r2SCAN gives Ir7Si4Zr3 (space group No. 12) a mean Bader basin volume (Zr) of 12.7 Å³, a mean Bader basin volume (Ir) of 19.7 Å³ and a mean Bader basin volume (Si) of 9.7 Å³. r²SCAN+rVV10 predicts that Cl5Ge2K (space group No. 140) has a mean Bader basin volume (K) of 20.6 Å³, a mean Bader basin volume (Ge) of 18.0 Å³ and a mean Bader basin volume (Cl) of 29.4 Å³. r2SCAN gives Co4Fe3Ti (space group No. 47) a mean Bader basin volume (Ti) of 9.3 Å³, a mean Bader basin volume (Fe) of 11.3 Å³ and a mean Bader basin volume (Co) of 12.9 Å³. r2SCAN gives In3Sc5Y (space group No. 193) a mean Bader basin volume (Y) of 18.9 Å³, a mean Bader basin volume (Sc) of 14.9 Å³ and a mean Bader basin volume (In) of 40.8 Å³. r2SCAN predicts that Co2RhIr (space group P4mm) has a mean Bader basin volume (Co) of 10.5 Å³, a mean Bader basin volume (Rh) of 13.9 Å³ and a mean Bader basin volume (Ir) of 15.4 Å³. r2SCAN predicts that Sc2Sn3Zn6 (space group No. 189) has a mean Bader basin volume (Sc) of 13.8 Å³, a mean Bader basin volume (Zn) of 16.3 Å³ and a mean Bader basin volume (Sn) of 29.1 Å³. r2SCAN predicts that GdBi2O4Br (space group P4/mmm) has a mean Bader basin volume (Gd) of 14.0 Å³, a mean Bader basin volume (Bi) of 20.3 Å³, a mean Bader basin volume (O) of 13.5 Å³ and a mean Bader basin volume (Br) of 33.2 Å³. r²SCAN+U gives Cl6Na2U (space group No. 136) a mean Bader basin volume (Na) of 9.5 Å³, a mean Bader basin volume (U) of 19.1 Å³ and a mean Bader basin volume (Cl) of 36.1 Å³. r²SCAN+U predicts that ErCoO3 (space group Pnma) has a mean Bader basin volume (Er) of 11.7 Å³, a mean Bader basin volume (Co) of 7.1 Å³ and a mean Bader basin volume (O) of 10.5 Å³. r2SCAN predicts that Ni4Rh3Ir4 (space group Immm) has a mean Bader basin volume (Ni) of 10.0 Å³, a mean Bader basin volume (Rh) of 13.7 Å³ and a mean Bader basin volume (Ir) of 15.0 Å³. r²SCAN+rVV10 gives Cs3PuSb2Te6 (space group No. 12) a mean Bader basin volume (Cs) of 40.6 Å³, a mean Bader basin volume (Pu) of 24.0 Å³, a mean Bader basin volume (Sb) of 25.7 Å³ and a mean Bader basin volume (Te) of 46.5 Å³. r²SCAN+rVV10 predicts that GaBi (gallium bismuthide) (space group No. 129) has a mean Bader basin volume (Ga) of 19.9 Å³ and a mean Bader basin volume (Bi) of 32.2 Å³. r2SCAN predicts that P2V3 (space group No. 83) has a mean Bader basin volume (V) of 10.0 Å³ and a mean Bader basin volume (P) of 17.8 Å³. r²SCAN+U+rVV10 gives H12N6NiO4 (space group No. 12) a mean Bader basin volume (Ni) of 9.3 Å³, a mean Bader basin volume (O) of 15.2 Å³, a mean Bader basin volume (N) of 12.5 Å³ and a mean Bader basin volume (H) of 3.3 Å³. r²SCAN+rVV10 gives CaI6Pb2 (space group No. 166) a mean Bader basin volume (Ca) of 14.7 Å³, a mean Bader basin volume (Pb) of 26.6 Å³ and a mean Bader basin volume (I) of 50.7 Å³. r²SCAN+rVV10 gives K2In2Te3 (space group C2/m) a mean Bader basin volume (K) of 23.1 Å³, a mean Bader basin volume (In) of 27.8 Å³ and a mean Bader basin volume (Te) of 52.9 Å³. r²SCAN+rVV10 predicts that Br6Cs2KSc (space group No. 225) has a mean Bader basin volume (Cs) of 42.6 Å³, a mean Bader basin volume (K) of 19.1 Å³, a mean Bader basin volume (Sc) of 10.1 Å³ and a mean Bader basin volume (Br) of 41.9 Å³. r²SCAN+rVV10 predicts that C15H9BrCl2O (space group No. 2) has a mean Bader basin volume (C) of 10.3 Å³, a mean Bader basin volume (H) of 6.0 Å³, a mean Bader basin volume (O) of 18.6 Å³, a mean Bader basin volume (Br) of 34.5 Å³ and a mean Bader basin volume (Cl) of 27.7 Å³. r²SCAN+rVV10 predicts that Ra2ZnBi2 (space group Ibam) has a mean Bader basin volume (Ra) of 36.5 Å³, a mean Bader basin volume (Zn) of 18.6 Å³ and a mean Bader basin volume (Bi) of 53.8 Å³. r2SCAN predicts that CsCuF6Hg (space group No. 74) has a mean Bader basin volume (Cs) of 35.9 Å³, a mean Bader basin volume (Cu) of 6.9 Å³, a mean Bader basin volume (Hg) of 18.2 Å³ and a mean Bader basin volume (F) of 14.5 Å³. r2SCAN predicts that Ag2Zn3Zr (space group No. 123) has a mean Bader basin volume (Zr) of 16.7 Å³, a mean Bader basin volume (Ag) of 18.1 Å³ and a mean Bader basin volume (Zn) of 15.3 Å³. r2SCAN predicts that Nb5Ta6W (space group No. 71) has a mean Bader basin volume (Ta) of 18.0 Å³, a mean Bader basin volume (Nb) of 17.0 Å³ and a mean Bader basin volume (W) of 20.7 Å³. r2SCAN predicts that Ga3Ni4SiSr2 (space group No. 115) has a mean Bader basin volume (Sr) of 17.3 Å³, a mean Bader basin volume (Ni) of 16.8 Å³, a mean Bader basin volume (Ga) of 17.6 Å³ and a mean Bader basin volume (Si) of 18.2 Å³. r2SCAN predicts that CFeHf3 (space group No. 63) has a mean Bader basin volume (Hf) of 15.3 Å³, a mean Bader basin volume (Fe) of 22.1 Å³ and a mean Bader basin volume (C) of 13.9 Å³. r2SCAN gives YZrB4 (space group Immm) a mean Bader basin volume (Y) of 12.4 Å³, a mean Bader basin volume (Zr) of 12.9 Å³ and a mean Bader basin volume (B) of 10.4 Å³. r2SCAN predicts that CdGa2Li8 (space group No. 166) has a mean Bader basin volume (Li) of 4.0 Å³, a mean Bader basin volume (Cd) of 56.6 Å³ and a mean Bader basin volume (Ga) of 46.8 Å³. r2SCAN gives CoFe3Ti4 (space group No. 47) a mean Bader basin volume (Ti) of 9.8 Å³, a mean Bader basin volume (Fe) of 16.4 Å³ and a mean Bader basin volume (Co) of 16.4 Å³. r2SCAN predicts that P4Ru6Zn (space group No. 187) has a mean Bader basin volume (Ru) of 14.1 Å³, a mean Bader basin volume (Zn) of 12.2 Å³ and a mean Bader basin volume (P) of 12.8 Å³. r²SCAN+U gives Co2CsF6 (space group No. 141) a mean Bader basin volume (Cs) of 37.2 Å³, a mean Bader basin volume (Co) of 7.9 Å³ and a mean Bader basin volume (F) of 14.2 Å³. r2SCAN gives In4Sc3Y2 (space group No. 62) a mean Bader basin volume (Y) of 18.7 Å³, a mean Bader basin volume (Sc) of 13.6 Å³ and a mean Bader basin volume (In) of 37.9 Å³. r²SCAN+rVV10 gives AlAuBa2 (space group No. 160) a mean Bader basin volume (Ba) of 49.2 Å³, a mean Bader basin volume (Au) of 39.3 Å³ and a mean Bader basin volume (Al) of 22.3 Å³. r2SCAN predicts that Ga2NbZn (space group No. 123) has a mean Bader basin volume (Nb) of 15.6 Å³, a mean Bader basin volume (Zn) of 14.1 Å³ and a mean Bader basin volume (Ga) of 15.8 Å³.